Calculated properties

tetragonal SrAuP (I4̄m2) was studied in PET-OMat-S (machine-learned potential), where its volume of the unit cell equals 285.0 Å³, its number of formula units Z equals 4 and its volume per atom equals 23.75 Å³.

hexagonal Pb₂SbCl (P6₃/mmc) was studied in r2SCAN+rVV10, where its unit-cell volume (Z = 2) equals 251.6 Å³.

Within r2SCAN+rVV10, 2H-WS2 (P63/mmc) is found to have a conventional cell volume (6 atoms) of 108.4 Å³.

tetragonal ZrHfS₄ (P4̄m2) was studied in revPBE, where its cell volume V equals 126.3 Å³ and its number of formula units Z equals 1.